r2SCAN+rVV10 gives C12H10Dy2O16 (#2) (remark: 4f levels left out) an energy above hull (E_hull) of 85 meV/atom and a mass density of 3.12 g/cm3.

r2SCAN+SOC predicts that electrons in CsAgBr2 (Cmcm) has a peak relaxation-time-normalized power factor at 300 K of 2.4 ×10¹⁰ W/(m K² s), a peak relaxation-time-normalized power factor at 600 K of 6.4 ×10¹⁰ W/(m K² s) and a peak relaxation-time-normalized power factor at 900 K of 11 ×10¹⁰ W/(m K² s).